Simulation summary

PBEsol predicts that the barium strontium oxide BaSr3O4 (Cmmm, No. 65) has a conventional cell volume of 284.4 Å³ and a number of formula units Z of 2.